Computed values

Q: What does GGA-PBE give for CaIr3B2 in P6/mmm, No. 191?
A: The density is 13.11 g/cm³, the cohesive energy is 6.64 eV/atom and the states at Fermi level is 0.17 per eV per atom.

Q: What does r²SCAN give for SrCrMoO7 in Aem2, No. 39?
A: The density is 3.41 g/cm³, the energy above competing phases is 43 meV/atom and the cohesive energy is 5.40 eV/atom.

Q: What does r²SCAN+rVV10 give for RbPdH4 in P4/mmm, No. 123?
A: The density is 4.68 g/cm³, the cohesive energy is 2.62 eV/atom and the states at Fermi level is 0.066 per eV per atom.

Task: estimate the r²SCAN result for VMo2N3 in P-6m2, No. 187.
Answer: density 8.28 g/cm³, cohesive energy 5.80 eV/atom and states at Fermi level 0.46 per eV per atom